Crystal	Symmetry	Functional	Remark	Result
monoclinic actinium copper telluride (AcCuTe2)	No. 14	DFT-HSE06	-	calculated lowest direct bandgap 1.42 eV; calculated electronic band gap E_g with SOC included 1.16 eV
hexagonal CmHAt2	No. 194	DFT-HSE06	-	calculated lowest direct bandgap 3.35 eV; calculated electronic band gap E_g with SOC included 2.52 eV
rhombohedral lithium terbium selenide (LiTbSe2)	No. 166	GW (G₀W₀@r2SCAN)	4f levels left out	calculated lowest direct bandgap 4.18 eV; renormalisation factor Z at the valence-band maximum 0.78; quasiparticle weight at the conduction band minimum 0.80
LaCuTeS	P21/c	DFT-HSE06	-	calculated lowest direct bandgap 1.06 eV; calculated electronic band gap E_g with SOC included 0.87 eV